Task: estimate the r²SCAN result for Cl1 Gd1 Te1 in P4/nmm.
Answer: softest optical mode frequency at q = 0 (negative if unstable) 62.54 cm⁻¹

Task: estimate the GGA-PBEsol result for Pb2SnCdSe4 in Pm (on the lattice of Pb2SnZnSe4).
Answer: softest optical mode frequency at q = 0 (negative if unstable) 18.08 cm⁻¹

Task: estimate the LDA result for Ge1 S4 Sn1 in I-4 (under biaxial strain of +3% in the (100) plane).
Answer: softest optical mode frequency at q = 0 (negative if unstable) 66.25 cm⁻¹

Task: estimate the GGA-PBEsol result for Al6 Cu1 Ir1 in P4/mmm.
Answer: softest optical mode frequency at q = 0 (negative if unstable) 82.75 cm⁻¹, phonon resistivity ρ_ph perpendicular to c at room temperature 14.18 uOhm cm, phonon resistivity ρ_ph parallel to c at room temperature 13.04 uOhm cm, electron-phonon mass enhancement parameter λ 0.467 and electronic MFP λ_e (T = 300 K) 8.809 nm

Q: What does GGA-PBEsol give for Au2 Ti3 W3 in R32?
A: The softest optical mode frequency at q = 0 (negative if unstable) is 68.33 cm⁻¹.

Q: What does MACE-MPA-0 (machine-learned potential) give for Fe2Ni7 in P-31m?
A: The softest optical mode frequency at q = 0 (negative if unstable) is 117.0 cm⁻¹.

Task: estimate the PET-OMat-S (machine-learned potential) result for WRu2In in P4/mmm.
Answer: softest optical mode frequency at q = 0 (negative if unstable) 85.91 cm⁻¹

Task: estimate the rVV10 result for WSnS2Se2 in P-3m1.
Answer: softest optical mode frequency at q = 0 (negative if unstable) 27.08 cm⁻¹

Task: estimate the GGA-PBEsol result for Ga2 In1 P2 Sb1 in Imm2 (remark: doubtful: differences from other cells or methods may come from unequal k-meshes, smearings or other settings).
Answer: softest optical mode frequency at q = 0 (negative if unstable) 42.28 cm⁻¹

Task: estimate the GGA-PBEsol result for Ag5 Ba2 S1 Sb1 Se5 in Cm.
Answer: softest optical mode frequency at q = 0 (negative if unstable) -69.65 cm⁻¹

Task: estimate the MACE-MPA-0 (machine-learned potential) result for Ba1 Li2 O4 Sn1 in I-42m.
Answer: softest optical mode frequency at q = 0 (negative if unstable) 118.8 cm⁻¹

Q: What does HSE give for F6 Ni1 Pt1 in R-3?
A: The softest optical mode frequency at q = 0 (negative if unstable) is 136.3 cm⁻¹.

Q: What does GGA-PBEsol give for Sn5Si3 in Cm?
A: The softest optical mode frequency at q = 0 (negative if unstable) is 37.04 cm⁻¹.

Q: What does MACE-MPA-0 (machine-learned potential) give for B1 Fe1 in Cmcm (under biaxial strain of +2.4% in the (001) plane)?
A: The softest optical mode frequency at q = 0 (negative if unstable) is 199.0 cm⁻¹.

Task: estimate the GGA-PBEsol result for cubic antiperovskite Ba3SnO (-3% [001] uniaxial strain).
Answer: softest optical mode frequency at q = 0 (negative if unstable) 32.35 cm⁻¹

Q: What does rVV10 give for As1 Cl2 F1 in Cm (under 6 GPa pressure)?
A: The softest optical mode frequency at q = 0 (negative if unstable) is 93.46 cm⁻¹.